DFT results

- BaTe₂ (barium telluride) [I4/mcm]: rev-vdW-DF2 net moment 0.00 μB per formula unit
- CaMgSi (calcium magnesium silicide) [P4/nmm]: r2SCAN net moment 0.00 μB per formula unit
- VPtSi (vanadium platinum silicide) [P6̄2m]: vdW-DF-C09 (remark: not the ground state) net magnetic moment 1.09 μB/formula unit
- Ba₃FeSb₂O₆ [P3̄m1]: r2SCAN (remark: another spin order may be lower) magnetic moment 4.23 μB/formula unit
- TaNS [P4/nmm]: r2SCAN magnetic moment per formula unit 0.00 μB
- Ca₂CrO₄ (calcium chromium oxide) [I4/mmm]: r2SCAN (remark: another spin order may be lower) total spin moment 2.00 μB per formula unit
- La₃FeGa₃Ge₂ (lanthanum iron gallium germanide) [P6̄2m]: r2SCAN net moment 0.00 μB per formula unit
- SrZrSe₃ (strontium zirconium selenide) [Pnma]: HSEsol net magnetic moment 0.00 μB per formula unit
- HgCdTeSe [R3m]: r²SCAN+rVV10 net magnetic moment 0.00 μB/formula unit
- YNiO₃ (yttrium nickel oxide) [R3̄]: r²SCAN+U net moment 1.0 μB per formula unit
- InCr2F6 [C2]: r²SCAN+U net magnetic moment 0.00 μB per formula unit
- Mn₄CrS₅ (manganese chromium sulfide) [I4̄]: r²SCAN+rVV10 magnetic moment per formula unit 0.00 μB
- Cs₂NdCl₅ (cesium neodymium chloride) [Pnma]: r²SCAN+rVV10 (remark: 4f moments left out) net moment 0.00 μB per formula unit
- Cu₁₆ZnGa₆TiB₈S₃₂ [P4̄]: r²SCANh net magnetic moment 0.00 μB/formula unit
- La₂MnPdO₆ (lanthanum manganese palladium oxide) [R3̄]: r2SCAN magnetic moment per formula unit 5.0 μB
- RbBeVO4 [F-43m]: PBE0 magnetic moment per formula unit 0.00 μB
- CsAs₄O₆I [P6/mmm]: HSE06+D3 total spin moment 0.00 μB/formula unit
- beta-MoB2 [R-3m]: r2SCAN magnetic moment 0.00 μB per formula unit
- LiOH·H2O [Pm]: r2SCAN total magnetic moment 0.00 μB per formula unit
- Cu2MgSiS4 [Pmn21]: r²SCANh net moment per formula unit 0.00 μB
- intermetallic Na₂CdIn [F4̄3m]: r2SCAN net magnetic moment 0.00 μB/formula unit
- CdCl2-type CoCl₂ [R3̄m]: r²SCAN+rVV10 (remark: in its own antiferromagnetic order) net moment per formula unit 0.00 μB
- CaCr₂F₈ (calcium chromium fluoride) [I422]: PBE+U (remark: another spin order may be lower) magnetic moment 6.00 μB per formula unit
- double perovskite Ba₂CaWO₆ [Fm3̄m]: PBE0 net magnetic moment 0.00 μB per formula unit